DFT results

We ran r²SCAN on tetragonal Rh4RuV4 (space group #139) and found that its log-log slope of magnetic moment versus volume is 12.7 and its bulk modulus −V(∂P/∂V) is 232 GPa.